Calculated properties

r²SCAN+D4 run on Zr3Te4 (space group P-3m1) finished: modulus of rigidity = 31 GPa, E = 75 GPa
r²SCAN+U+rVV10 run on Fe(AsF3)2(AsF6)2 (space group P21/c) finished: modulus of rigidity = 10.1 GPa, E = 25.9 GPa, Poisson's ratio ν = 0.28, crystal density = 3.70 g/cc, bulk modulus of elasticity = 18.5 GPa, universal anisotropy index (5G_V/GR + KV/KR − 6) = 0.46